Simulation summary

Q: What does r2SCAN+rVV10 give for F-43m ZnTe(110) on R-3m SrCN2(11-20)?
A: The W_sep is 0.681 J/m^2, the shortest film–substrate distance is 2.02 angstrom and the interface dipole is 2.06 eV.

Q: What does r2SCAN give for PtVNb6 (Pm-3)?
A: The N(EF) is 0.98 per eV per atom.

Task: estimate the r2SCAN result for OsK2Cs2O4 (C2/m).
Answer: hole effective mass along [010] 6.1 m0 and hole effective mass at 24° from [101] 11 m0

Task: estimate the r2SCAN+rVV10 result for Ga5CuTe8 (C2).
Answer: mean atomic volume 30 Å3/atom

Task: estimate the r2SCAN result for InPt2Mg2 (P4/mbm).
Answer: Drude plasma energy ħΩ_p 5.65 eV, square root of the mean-square Fermi velocity 9.59 ×10⁵ m/s, λ × ρ0 15.9 ×10⁻¹⁶ Ω m², minimum unscreened plasma frequency 4.41 eV, largest principal plasma frequency 6.18 eV and resistivity–mean free path product along the best axis 14.1 ×10⁻¹⁶ Ω m²

Task: estimate the r2SCAN result for In3AgAu3Sb2 (I-4m2) (-2% equibiaxial strain in (110)).
Answer: cell parameter a 4.747 angstrom, unit-cell parameter c 19.03 angstrom, calculated density 9.976 g/cm3, average distance from each atom to its closest neighbor 2.810 angstrom, d_min(Sb–first shell) 2.832 angstrom and longest Sb bond length in the first coordination shell 3.445 angstrom

Task: estimate the r2SCAN+rVV10 result for Dy2O3(110) (Ia-3) deposited on Cs2PbCl6(110) (Fm-3m).
Answer: W_sep 0.373 J/m^2, shortest film–substrate distance 2.73 angstrom and interface dipole -1.03 eV

Task: estimate the r2SCAN+rVV10 result for PbSi4C7 (Amm2) (remark: doubtful).
Answer: DOS near EF (about ±0.4 eV) 0.279 states/eV per atom

Q: What does r2SCAN+rVV10 give for RhCa4 (Cmce)?
A: The imaginary part of the interband dielectric function at 3 eV is 3.9 and the imaginary part of the interband dielectric function at 5 eV is 2.2.

Q: What does the RPA on the bulk modulus (on r2SCAN's orbitals) give for RaBa3N2F2 (Cm)?
A: The bulk modulus in the random-phase approximation is 51.3 GPa.

Q: What does HISS give for NiTaSi (F-43m) (+2% (001) biaxial strain, out-of-plane dimension fixed)?
A: The calculated E_gap is 0.0 eV.

Task: estimate the r2SCAN result for Au2AgPtSr8 (P2/m).
Answer: ρ × λ (worst axis) 44.4 ×10⁻¹⁶ Ω m²